Simulation summary

r²SCAN run on HgCuCsF6 (space group Imma, no. 74) finished: number of 5p electrons per cesium atom in filled states = 6.0, occupied Cs 5p band center relative to the valence band maximum = -5.11 eV, number of 3d electrons per copper atom in filled states = 8.7, occupied Cu 3d band center relative to the valence band maximum = -3.81 eV, number of 5d electrons per mercury atom in filled states = 9.9, occupied Hg 5d band center relative to the valence band maximum = -3.93 eV